{"compound": "1T-TiS2", "space_group": "P-3m1", "method": "r2SCAN+rVV10", "second-order elastic constant C11 [GPa]": 157, "second-order elastic constant C12 [GPa]": 32.3, "second-order elastic constant C13 [GPa]": 9.9, "second-order elastic constant C33 [GPa]": 42.2, "second-order elastic constant C44 [GPa]": 13.9, "second-order elastic constant C14 [GPa]": -3.4}
{"compound": "PdIr2Mg6", "space_group": "P-3m1, no. 164", "method": "r²SCAN", "DOS at E_F [per eV per atom]": 0.22}
{"compound": "SnMnTl2Te4", "space_group": "I-42m, no. 121", "method": "r2SCAN+rVV10", "remark": "may be too low, without LO-TO splitting", "maximum phonon frequency [cm-1]": 204}
{"compound": "NiRh5", "space_group": "Cmmm, no. 65", "method": "PBEsol", "frequency of the lowest Γ-point optical mode (negative values denote imaginary frequencies) [cm-1]": 158.6}
{"compound": "AgPt4Fe", "space_group": "P4/mmm, no. 123", "method": "r²SCAN", "remark": "metallic, and in good metals electrons carry most of the heat", "ratio of bulk to shear moduli (K/G)": 3.16, "P-wave velocity V_P [km s⁻¹]": 4.19, "S-wave velocity V_S [km s⁻¹]": 1.98, "average acoustic velocity [km s⁻¹]": 2.23, "T_D [K]": 268, "minimum lattice contribution to the thermal conductivity [W/m·K]": 0.74}
{"compound": "cadmium(II) oxide", "space_group": "Pm-3m, no. 221", "method": "r2SCAN with spin–orbit coupling", "remark": "The undoped crystal's own electrons and holes change the coefficient by 10 μV/K or more up to 10²¹ per cm³ at 300 K, up to 10²¹ at 600 K and up to 10²¹ at 900 K, and the second set's often at heavier doping and lower temperature too. Those values hang on the overlap, and on giving electrons and holes the same relaxation time. r2SCAN can close a real gap. HSE06 gives these bands no gap", "Seebeck coefficient S (undoped, DOS scattering, 300 K) [μV/K]": -110, "Seebeck coefficient S (undoped, DOS scattering, 600 K) [μV/K]": -53, "Seebeck coefficient S (undoped, DOS scattering, 900 K) [μV/K]": -36}
{"compound": "Ga2CuTi", "space_group": "P4/mmm, no. 123", "method": "r²SCAN", "interband ε_2 at 0.5 eV": 23, "interband ε_2 at 0.75 eV": 22, "interband ε_2 at 1 eV": 22, "interband ε_2 at 1.25 eV": 17, "interband ε_2 at 1.5 eV": 16, "interband ε_2 at 2 eV": 17}
{"compound": "AuAg4La5", "space_group": "P4/mmm, no. 123", "method": "r²SCAN", "second-order elastic constant C11 [GPa]": 77.1, "second-order elastic constant C12 [GPa]": 47.1, "second-order elastic constant C13 [GPa]": 48.3, "second-order elastic constant C33 [GPa]": 77.7, "second-order elastic constant C44 [GPa]": 21.6, "second-order elastic constant C66 [GPa]": 21.6}
{"compound": "Bi3Zr2Hf", "space_group": "Cmcm, no. 63", "method": "r2SCAN+rVV10", "volume per atom [Å³/atom]": 25}
{"compound": "SnFe3Ge", "space_group": "R-3m, no. 166", "method": "r²SCAN", "μ_0M [T]": 1.09, "spin polarization at E_F [%]": -17}
{"compound": "Ir2Os3V9B22(10-12) slab", "space_group": "P-6m2, no. 187", "method": "r²SCAN", "surface energy per unit area [J/m²]": 3.4}
{"compound": "V3NaO7", "space_group": "C2, no. 5", "method": "r²SCAN", "volume per atom [Å³/atom]": 13}
{"compound": "HgPbS2", "space_group": "P3m1, no. 156", "method": "PBEsol", "volume per atom [Å³/atom]": 30}
{"compound": "Al2GaCu8", "space_group": "C2/m, no. 12", "method": "r²SCAN", "hyperbolic bandwidth [eV]": 0.00, "avg. Im ε_inter for λ from 800 to 2500 nm": 25}
{"compound": "CrTa4Si3", "space_group": "I4/mcm, no. 140", "method": "r²SCAN", "bulk modulus B [GPa]": 216}
{"compound": "AuEr", "space_group": "Cmcm, no. 63", "method": "r²SCAN", "hyperbolic bandwidth [eV]": 0.00, "avg. Im ε_inter for λ from 800 to 2500 nm": 42}